Task: estimate the r²SCAN+rVV10 result for SnAg7Te6 (R3).
Answer: E_hull 62 meV/atom, cohesive energy 2.95 eV/atom, DOS at E_F 0.45 per eV per atom, bare electronic specific heat coefficient γ 14.8 mJ/(mol K²), theoretical density 7.42 g cm⁻³ and formation energy with SOC -0.051 eV/atom

Task: estimate the r²SCAN result for Ti5As3 (Pnma).
Answer: E_hull 24 meV/atom, cohesive energy 4.98 eV/atom, DOS at E_F 0.72 per eV per atom, bare electronic specific heat coefficient γ 13.52 mJ/(mol K²) and theoretical density 6.03 g cm⁻³

Q: What does r²SCAN give for Zr7Mg (Fm-3m)?
A: The E_hull is 101 meV/atom, the cohesive energy is 5.10 eV/atom, the DOS at E_F is 1.58 per eV per atom, the bare electronic specific heat coefficient γ is 29.84 mJ/(mol K²) and the theoretical density is 5.97 g cm⁻³.

Task: estimate the r²SCAN+rVV10 result for HgH4Se (P-1).
Answer: E_hull 114 meV/atom, cohesive energy 2.10 eV/atom, DOS at E_F 0.09 per eV per atom, bare electronic specific heat coefficient γ 1.20 mJ/(mol K²), theoretical density 5.20 g cm⁻³ and formation energy with SOC 0.027 eV/atom

Q: What does r²SCAN give for Sc6Co2Al (Immm)?
A: The E_hull is 13 meV/atom, the cohesive energy is 4.38 eV/atom, the DOS at E_F is 0.85 per eV per atom, the bare electronic specific heat coefficient γ is 18.09 mJ/(mol K²) and the theoretical density is 3.91 g cm⁻³.

Q: What does r²SCAN give for ZnIr2Ba (R-3m)?
A: The E_hull is 37 meV/atom, the cohesive energy is 4.76 eV/atom, the DOS at E_F is 0.67 per eV per atom, the bare electronic specific heat coefficient γ is 6.28 mJ/(mol K²), the theoretical density is 10.11 g cm⁻³ and the formation energy with SOC is -0.317 eV/atom.

Task: estimate the r²SCAN result for Y3Ir8Zn (R3m).
Answer: E_hull 69 meV/atom, cohesive energy 6.53 eV/atom, DOS at E_F 0.90 per eV per atom, bare electronic specific heat coefficient γ 25.6 mJ/(mol K²), theoretical density 14.85 g cm⁻³ and formation energy with SOC -0.638 eV/atom

Task: estimate the r²SCAN result for GaMn3 (P4mm).
Answer: E_hull 47 meV/atom, cohesive energy 3.26 eV/atom, DOS at E_F 0.73 per eV per atom, bare electronic specific heat coefficient γ 6.92 mJ/(mol K²) and theoretical density 6.83 g cm⁻³
In experiments on GaMn3 (tetragonal DO22, I4/mmm), the Sommerfeld coefficient is 19 mJ/(mol K²) (polycrystal, fit below 5 K, low-temperature specific heat). In experiments on GaMn3 (tetragonal, I4/mmm), the density is 7184 kg/m³ (300 K, from X-ray cell).

Q: What does r²SCAN give for InGa4 (I4/mmm)?
A: The E_hull is 51 meV/atom, the cohesive energy is 2.70 eV/atom, the DOS at E_F is 0.34 per eV per atom, the bare electronic specific heat coefficient γ is 4.05 mJ/(mol K²) and the theoretical density is 6.41 g cm⁻³.

Q: What does r²SCAN give for CoSi (P21/c)?
A: The E_hull is 29 meV/atom, the cohesive energy is 5.15 eV/atom, the DOS at E_F is 0.10 per eV per atom, the bare electronic specific heat coefficient γ is 0.46 mJ/(mol K²) and the theoretical density is 6.85 g cm⁻³.
Measurements on CoSi (FeSi type, P213) find a density of 6.592 g/cm³ (X-ray). Measurements on CoSi (P213) find a Sommerfeld coefficient of 1.3 mJ/(mol K²).

Q: What does r²SCAN give for Sc12TiAl3 (P4/mmm)?
A: The E_hull is 62 meV/atom, the cohesive energy is 4.15 eV/atom, the DOS at E_F is 0.87 per eV per atom, the bare electronic specific heat coefficient γ is 33.0 mJ/(mol K²) and the theoretical density is 3.13 g cm⁻³.

Task: estimate the r²SCAN result for SnRh2As (Pmn21).
Answer: E_hull 48 meV/atom, cohesive energy 4.78 eV/atom, DOS at E_F 0.19 per eV per atom, bare electronic specific heat coefficient γ 1.84 mJ/(mol K²), theoretical density 9.80 g cm⁻³ and formation energy with SOC -0.527 eV/atom

Q: What does r²SCAN+rVV10 give for SnY5Se4 (I4/m)?
A: The E_hull is 2 meV/atom, the cohesive energy is 5.44 eV/atom, the DOS at E_F is 0.39 per eV per atom, the bare electronic specific heat coefficient γ is 9.1 mJ/(mol K²), the theoretical density is 5.85 g cm⁻³ and the formation energy with SOC is -1.845 eV/atom.

Task: estimate the r²SCAN result for UMnAgSe4 (Imma).
Answer: E_hull 17 meV/atom, cohesive energy 4.07 eV/atom, DOS at E_F 0.32 per eV per atom, bare electronic specific heat coefficient γ 5.25 mJ/(mol K²), theoretical density 6.81 g cm⁻³ and formation energy with SOC -0.979 eV/atom

Task: estimate the r²SCAN result for SnGa3Ca2 (Cm).
Answer: E_hull 74 meV/atom, cohesive energy 3.18 eV/atom, DOS at E_F 0.36 per eV per atom, bare electronic specific heat coefficient γ 5.16 mJ/(mol K²), theoretical density 4.94 g cm⁻³ and formation energy with SOC -0.525 eV/atom

Task: estimate the r²SCAN result for Al3GaPt4Ca2 (P-4m2).
Answer: E_hull 13 meV/atom, cohesive energy 5.11 eV/atom, DOS at E_F 0.52 per eV per atom, bare electronic specific heat coefficient γ 12.2 mJ/(mol K²), theoretical density 8.98 g cm⁻³ and formation energy with SOC -1.037 eV/atom